Computed values

We ran DFT (r2SCAN) on B2 PrHg and found that its reflectance at 450 nm is 54 %, its reflectance at 550 nm is 54 %, its reflectance at 633 nm is 56 % and its reflectance at 650 nm is 56 %.

When Y3AuO (#63) is calculated with DFT (r2SCAN), the reflectance at 450 nm is 41 %, the reflectance at 550 nm is 50 %, the reflectance at 633 nm is 53 % and the reflectance at 650 nm is 54 %.

When Zr7Pt3 (#186) is calculated with DFT (r2SCAN), the reflectance at 450 nm is 51 %, the reflectance at 550 nm is 55 %, the reflectance at 633 nm is 59 % and the reflectance at 650 nm is 59 %.

When FrAmTe2 (#166) is calculated with r2SCAN+rVV10, the reflectance at 450 nm is 20 %, the reflectance at 550 nm is 19 %, the reflectance at 633 nm is 22 % and the reflectance at 650 nm is 22 %.

When ZrTi2Pt9 (#123) is calculated with DFT (r2SCAN), the reflectance at 450 nm is 62 %, the reflectance at 550 nm is 62 %, the reflectance at 633 nm is 60 % and the reflectance at 650 nm is 60 %.

We ran DFT (r2SCAN) on Y3Rh9B2As (#164) and found that its reflectance at 450 nm is 49 %, its reflectance at 550 nm is 57 %, its reflectance at 633 nm is 59 % and its reflectance at 650 nm is 59 %.

When dysprosium monoantimonide (#225) is calculated with r2SCAN+rVV10, the reflectance at 450 nm is 38 %, the reflectance at 550 nm is 38 %, the reflectance at 633 nm is 39 % and the reflectance at 650 nm is 39 %.

When BaAlF6 (#166) is calculated with DFT (r2SCAN), the reflectance at 550 nm is 1 %.

When Hf2Ir3Pt3 (Pmmm) is calculated with DFT (r2SCAN), the reflectance at 450 nm is 53 %, the reflectance at 550 nm is 46 %, the reflectance at 633 nm is 49 % and the reflectance at 650 nm is 49 %.

We ran DFT (r2SCAN) on RhPd2In3 (#123) and found that its reflectance at 450 nm is 39 %, its reflectance at 550 nm is 41 %, its reflectance at 633 nm is 51 % and its reflectance at 650 nm is 53 %.

We ran DFT (r2SCAN) on CuIn4 (#139) and found that its reflectance at 450 nm is 84 %, its reflectance at 550 nm is 85 %, its reflectance at 633 nm is 83 % and its reflectance at 650 nm is 83 %.

We ran DFT (r2SCAN) on ScAsTe (P4/nmm) and found that its reflectance at 450 nm is 45 %, its reflectance at 550 nm is 48 %, its reflectance at 633 nm is 44 % and its reflectance at 650 nm is 41 %.

We ran DFT (r2SCAN) on GdFeCoSi2 (#119) and found that its reflectance at 450 nm is 40 %, its reflectance at 550 nm is 39 %, its reflectance at 633 nm is 47 % and its reflectance at 650 nm is 48 %.

When LaAu3Al (P63/mmc) is calculated with DFT (r2SCAN), the reflectance at 450 nm is 53 %, the reflectance at 550 nm is 58 %, the reflectance at 633 nm is 61 % and the reflectance at 650 nm is 62 %.

We ran DFT (r2SCAN) on Sc4RuCu2In (#166) and found that its reflectance at 450 nm is 47 %, its reflectance at 550 nm is 45 %, its reflectance at 633 nm is 43 % and its reflectance at 650 nm is 43 %.

When Ta3Al2 (#213) is calculated with DFT (r2SCAN), the reflectance at 450 nm is 53 %, the reflectance at 550 nm is 56 %, the reflectance at 633 nm is 58 % and the reflectance at 650 nm is 58 %.

When ZrGeAs (Pnma) is calculated with DFT (r2SCAN), the reflectance at 450 nm is 52 %, the reflectance at 550 nm is 47 %, the reflectance at 633 nm is 44 % and the reflectance at 650 nm is 44 %.

When CuInSn (#12) is calculated with DFT (r2SCAN), the reflectance at 450 nm is 78 %, the reflectance at 550 nm is 81 %, the reflectance at 633 nm is 82 % and the reflectance at 650 nm is 82 %.

We ran DFT (r2SCAN) on La2AgAu4Si3 (#115) and found that its reflectance at 450 nm is 49 %, its reflectance at 550 nm is 51 %, its reflectance at 633 nm is 51 % and its reflectance at 650 nm is 50 %.

When ScMoAl (Amm2) is calculated with DFT (r2SCAN), the reflectance at 450 nm is 57 %, the reflectance at 550 nm is 58 %, the reflectance at 633 nm is 58 % and the reflectance at 650 nm is 59 %.

We ran DFT (r2SCAN) on Ag8Ga2Al3 (#12) and found that its reflectance at 450 nm is 68 %, its reflectance at 550 nm is 66 %, its reflectance at 633 nm is 66 % and its reflectance at 650 nm is 65 %.

We ran DFT (r2SCAN) on KLi6ZrO6 (#166) and found that its reflectance at 450 nm is 4 %, its reflectance at 550 nm is 4 %, its reflectance at 633 nm is 2 % and its reflectance at 650 nm is 2 %.

We ran DFT (r2SCAN) on Zr5Ru3 (#123) and found that its reflectance at 450 nm is 56 %, its reflectance at 550 nm is 56 %, its reflectance at 633 nm is 53 % and its reflectance at 650 nm is 53 %.

When FrKTe4 (#123) is calculated with r2SCAN+rVV10, the reflectance at 450 nm is 68 %, the reflectance at 550 nm is 69 %, the reflectance at 633 nm is 69 % and the reflectance at 650 nm is 69 %.